First-principles data

r2SCAN+rVV10 with HSE06 band edges run on monoclinic NbSb₂(001) contact on tetragonal MgSiAs₂(110) (remark: this method failed a lab check: a barrier's change between two metals on one substrate) finished: electron Schottky barrier = 0.561 eV, hole Schottky barrier = 1.20 eV
r2SCAN+rVV10 with HSE06 band edges run on NiAl(110) on a CaTiO₃(100) (orthorhombic perovskite type) substrate finished: electron Schottky barrier = 0.09 eV
r2SCAN with HSE06 band edges run on interface between Ho and BeTe(110) (remark: this method failed a lab check: a barrier's change between two contacts on one III–V crystal; this method failed a lab check: a barrier's change between two nitrides or other such compounds on Si or Ge; 4f levels left out) finished: electron Schottky barrier = 0.87 eV, hole Schottky barrier = 1.54 eV
r2SCAN with HSE06 band edges run on interface between PtSi and AlN(0001) (remark: this method failed its lab check) finished: electron Schottky barrier = 3.09 eV, hole Schottky barrier = 2.52 eV
r2SCAN+rVV10 with HSE06 band edges run on tetragonal Ta₂B(001) contact on orthorhombic Sr₃Sn₂O₇(100) (remark: this method failed a lab check: a barrier's change between two metals on one substrate) finished: electron Schottky barrier = -0.0855 eV, hole Schottky barrier = 4.22 eV
r2SCAN with HSE06 band edges run on interface between ScPd₃ and AlP(001) (remark: this method failed its lab check) finished: electron Schottky barrier = 0.45 eV, hole Schottky barrier = 1.80 eV
r2SCAN+rVV10 with HSE06 band edges run on Fe(110) on an Al₂O₃(011̄2) (corundum structure) substrate finished: electron Schottky barrier = 3.89 eV
r2SCAN+rVV10 with HSE06 band edges run on hexagonal WN(101̄2) contact on defect chalcopyrite ZnAl₂Se₄(100) (remark: this method failed a lab check: a barrier's change between two metals on one substrate) finished: electron Schottky barrier = 1.91 eV, hole Schottky barrier = 1.32 eV